formula & space group & case & functional & remark & result \\
\hline
MgZnSi$_{2}$As$_{4}$ & I$\bar{4}$, #82 & neutral vacancy on the arsenic sublattice ($\mathrm{V_{As}}$), As-rich & DFT (r2SCAN) & - & formation energy 2.78 eV \\
ZnMnGe2O6 & C2/c & - & r2SCAN+U & - & largest spin moment within a sphere 4.25 μB \\
K$_{2}$BaSrCl$_{6}$ & P2$_{1}$/c, #14 & - & r2SCAN+rVV10 & - & formation energy -2.64 eV/atom \\
In$_{x}$Ga$_{1-x}$As (x = 0.375)/Al$_{x}$Ga$_{1-x}$As (x = 0.125) on a (110) GaP$_{0.5625}$Sb$_{0.4375}$ substrate & - & - & HSE06 + spin-orbit coupling & - & electron barrier from the first layer into the second 0.220 eV; hole barrier from the first layer into the second 0.151 eV; calculated first layer's gap 0.827 eV; calculated second layer's gap 1.198 eV \\
Cs$_{5}$AgPoO$_{2}$ & P4/mmm, #123 & - & r2SCAN+rVV10 & - & nearest neighbours (Ag–O) 2.01 Å; nearest neighbours (Cs–O) 2.92 Å; nearest neighbours (Cs–Po) 3.99 Å \\
TaRh$_{6}$Pt$_{5}$ & Cmmm, #65 & - & DFT (r2SCAN) & - & field gradient Vzz (Ta) -3.01 ×10²¹ V/m²; quadrupole coupling size (Ta) 231 MHz; highest NQR line (Ta) 46.2 MHz \\
hcp Ru & P6$_{3}$/mmc, #194 & - & hybrid DFT (HSE06) & - & lowest optical phonon at the zone centre (negative if imaginary) 210.3 cm⁻¹ \\
Zn(BF$_{4}$)$_{2}$ & C2/m, #12 & - & r2SCAN+rVV10 & - & hole mass (at 12° from [10−1]) 6.0 m_e; hole mass (at 25° from [101]) 30 m_e; hole mass (along b) 33 m_e \\
paracostibite (CoSbS) & - & vacancy on the antimony sublattice ($\mathrm{V_{Sb}}$), in the growth that favours it most & r2SCAN with HSE06 band edges & further charges may be stable & formation energy with Fermi level at valence band top (charge +1) 2.03 eV; formation energy with Fermi level at valence band top (charge 0) 2.28 eV; formation energy with Fermi level at valence band top (charge -1) 2.37 eV; formation energy with Fermi level at valence band top (charge -2) 2.90 eV \\
LiSmP$_{4}$O$_{12}$ & C2/c, #15 & at 600 K & DFT (r2SCAN) & - & frequency below which heat is carried in 100 nm grains (50%) 61 cm-1; frequency below which heat is carried in 100 nm grains (90%) 550 cm-1 \\
Li$_{3}$YBi$_{2}$ & P$\bar{3}$m1, #164 & - & hybrid DFT (HSE06) & - & calculated band gap 0.09 eV \\
3R-MoSeS & - & nitrogen-for-selenium substitution ($\mathrm{N_{Se}}$), in the growth that favours it most & r2SCAN+rVV10 with HSE06 band edges & - & formation energy with Fermi level in mid gap 0.87 eV \\
CsHgScCl$_{6}$ & P312, #149 & - & hybrid DFT (HSE06) & - & calculated band gap 4.07 eV \\
Sc$_{4}$In$_{3}$Sn & Pmma, #51 & - & DFT (r2SCAN) & - & magnetisation 0.16 T; spin polarisation at Fermi level 55 % \\
ψ-Au$_{3}$In$_{2}$ & - & - & DFT (r2SCAN) & - & permittivity at 633 nm (ε1) -18; permittivity at 633 nm (ε2) 18 \\
Ca$_{2}$RhAu$_{3}$Ge$_{4}$ & P$\bar{4}$m2, #115 & - & DFT (r2SCAN) & - & nearest neighbours (Au–Ge) 2.49 Å; nearest neighbours (Rh–Ge) 2.53 Å; nearest neighbours (Ca–Au) 3.25 Å \\
Cr3Al8 & C2/m & - & DFT (r2SCAN) & - & mean Bader basin volume (Cr) 15.6 Å³; mean Bader basin volume (Al) 14.5 Å³ \\
AuSnAs & C2, #5 & - & r2SCAN + spin-orbit coupling & The undoped crystal's own electrons and holes change the coefficient by 10 μV/K or more up to 10¹⁹ per cm³ at 300 K, up to 10²⁰ at 600 K and up to 10²⁰ at 900 K, and the second set's often at heavier doping and lower temperature too. Those values, of which some even have their sign reversed, hang on the gap, and on giving electrons and holes the same relaxation time. r2SCAN usually makes a gap too narrow. HSE06 gives these bands a gap of 0.14 eV & undoped Seebeck coefficient (third, 300 K) -102 μV/K; undoped Seebeck coefficient (third, 600 K) -134 μV/K; undoped Seebeck coefficient (third, 900 K) -123 μV/K \\
FeRh$_{2}$ & P$\bar{3}$m1, #164 & - & DFT (r2SCAN) & - & states at the Fermi level per eV per atom of its element (Fe 3d) 0.71; states at the Fermi level per eV per atom of its element (Rh 4d) 1.20 \\
Zn3Se2S & Cc & electrons & r2SCAN + spin-orbit coupling & - & highest power factor over relaxation time (300 K) 1.5 ×10¹⁰ W/(m K² s); highest power factor over relaxation time (600 K) 4.2 ×10¹⁰ W/(m K² s); highest power factor over relaxation time (900 K) 7.5 ×10¹⁰ W/(m K² s) \\
Y$_{3}$Ir$_{3}$Al & Cmcm, #63 & - & DFT (r2SCAN) & - & states at the Fermi level per eV per atom of its element (Y 4d) 0.55; states at the Fermi level per eV per atom of its element (Ir 5d) 0.36; states at the Fermi level per eV per atom of its element (Al 3p) 0.29 \\
AgLi$_{2}$LaP$_{2}$ & P$\bar{3}$m1, #164 & +3% uniaxial strain along [0001] & GW (G0W0@r2SCAN) & - & calculated band gap 0.60 eV \\
Ba(OH)Br & Pnma, #62 & (001) surface, outermost layer Br, subsurface BaH, from the bulk band edges & hybrid DFT (HSE06) & - & surface electron affinity 1.27 eV \\
Al$_{4}$CO$_{4}$ & Cmc2$_{1}$, #36 & silicon-for-aluminum substitution ($\mathrm{Si_{Al}}$), site 8b at 0.23 0.34 0.79, in the growth that favours it most & r2SCAN with HSE06 band edges & - & formation energy with Fermi level in mid gap 0.99 eV \\